DFT results

MgRhGa (Pnma) was studied in DFT-r2SCAN, where its calculated density equals 6.78 g/cm³, its ΔE vs. competing phases equals 38 meV/atom, its cohesive energy per atom equals 3.90 eV atom⁻¹ and its electronic density of states at the Fermi level N(E$_{F}$) equals 0.38 per eV per atom.